DFT results

rVV10 predicts that VB2F8 (C2/m) has a cell volume of 267.7 Å³ and a number of atoms in the cell of 22.
SevenNet-0 (machine-learned potential) predicts that Li$_{2}$FCl (P3m1) has a cell volume (Z = 1) of 62.89 Å³.
vdW-DF2 gives WIr$_{2}$Ni (I4/mmm) a cell volume (Z = 2) of 120.7 Å³.
DFT-HSE06 gives Lu$_{2}$NCl$_{3}$ (P2$_{1}$/m) a cell volume (Z = 2) of 275.6 Å³.
DFT-r2SCAN gives GaAu$_{2}$Cu$_{9}$ (P$\bar{3}$m1) a cell volume (Z = 1) of 153.4 Å³.
DFT-PBEsol predicts that TiB (Pnma) has a cell volume of 83.17 Å³, a number of formula units Z of 4 and a volume per atom of 10.40 Å³.
r2SCAN+rVV10 predicts that AlSn$_{2}$Bi (P3m1) has a cell volume of 134.2 Å³, a number of formula units Z of 1 and a volume per atom of 33.55 Å³.
HSEsol predicts that NiPt$_{3}$Cu$_{8}$ (P$\bar{3}$m1) has a cell volume (Z = 1) of 148.3 Å³ and a volume per atom of 12.36 Å³.
PET-OMat-S+D3(BJ) (machine-learned potential) predicts that BaSrZr$_{2}$O$_{6}$ (Amm2) has a cell volume (20 atoms) of 292.1 Å³.
DFT-r2SCAN predicts that OsCs2I6 (I4/mmm) has a cell volume (Z = 2) of 775.6 Å³.
r2SCANh predicts that MgZn$_{3}$Se$_{4}$ (P$\bar{4}$3m) has a cell volume of 188.7 Å³, a number of formula units Z of 1 and a volume per atom of 23.59 Å³.
DFT-r2SCAN gives YbNi$_{2}$AsP (Fmm2) a cell volume (20 atoms) of 295.7 Å³.
DFT-r2SCAN predicts that TiGe3C4 (P3m1) has a cell volume (Z = 1) of 98.03 Å³.
DFT-PBE predicts that GeMgO6SnZn (R3, #146) has a cell volume (hexagonal axes) of 328.5 Å³ and a number of formula units Z of 3.
Hartree-Fock gives AuGaTe2 (I-42d) a cell volume (16 atoms) of 525.2 Å³.
vdW-DF3-opt1 predicts that hafnium orthosilicate (Cmmm) has a cell volume (12 atoms) of 121.9 Å³.
SevenNet-0+D3(BJ) (machine-learned potential) gives C$_{6}$H$_{6}$N$_{2}$O$_{4}$S (Cc) a cell volume of 785.1 Å³ and a number of atoms in the cell of 76.
DFT-r2SCAN gives BaAuAl (P2$_{1}$3) a cell volume of 343.8 Å³ and a number of atoms in the cell of 12.
DFT-HSE06 gives Nb$_{2}$Mn$_{3}$Au (P6$_{3}$/mmc) a cell volume (12 atoms) of 167.9 Å³ and a volume per atom of 13.99 Å³.
DFT (LDA) predicts that Mo$_{4}$MgGeC$_{2}$ (P$\bar{6}$m2) has a cell volume of 106.9 Å³ and a number of formula units Z of 1.
DFT-r2SCAN gives Zr$_{4}$WSi$_{5}$ (R$\bar{3}$m) a cell volume (hexagonal axes) of 563.8 Å³ and a number of formula units Z of 3.
vdW-DF3-opt1 predicts that Ti$_{3}$Cu$_{4}$Ge$_{2}$ (P$\bar{6}$2m) has a cell volume (9 atoms) of 124.3 Å³ and a volume per atom of 13.81 Å³.
DFT-PBE predicts that double perovskite Ba$_{2}$MnMoO$_{6}$ has a cell volume of 556.8 Å³, a number of formula units Z of 4 and a volume per atom of 13.92 Å³.
DFT-r2SCAN predicts that AgAu2Sn (Pmm2) has a cell volume of 151.9 Å³, a number of atoms in the cell of 8 and a volume per atom of 18.99 Å³.
PET-MAD (a learned potential that was trained on r2SCAN), at its own relaxed structure and not DFT's gives rock-salt scandium mononitride (Fm$\bar{3}$m) a cell volume of 89.76 Å³, a number of atoms in the cell of 8 and a volume per atom of 11.22 Å³.
DFT-r2SCAN predicts that Na$_{4}$MoSe$_{5}$ (P$\bar{1}$) has a cell volume of 481.8 Å³ and a number of atoms in the cell of 20.
PET-OMat-S (machine-learned potential) predicts that MnPtGa (F$\bar{4}$3m) (remark: not the ground state) has a cell volume of 212.8 Å³ and a number of formula units Z of 4.
vdW-DF3-opt2 predicts that Bi2AuS2Cl3 (C2/m) has a cell volume of 385.1 Å³ and a number of formula units Z of 2.
DFT-PBE predicts that Ge$_{2}$Si (I4/mmm) has a cell volume (6 atoms) of 112.0 Å³.
DFT-r2SCAN predicts that KSiBO$_{4}$ (P31c) has a cell volume of 163.0 Å³, a number of atoms in the cell of 14 and a volume per atom of 11.64 Å³.
SevenNet-l3i5 (machine-learned potential) gives Hf$_{2}$SnSiO$_{8}$ (Pmm2) a cell volume of 316.4 Å³ and a number of formula units Z of 1.
r2SCAN+rVV10+SOC predicts that CdHg$_{2}$ZnTe$_{4}$ (P$\bar{4}$m2) has a cell volume of 262.1 Å³ and a number of formula units Z of 1.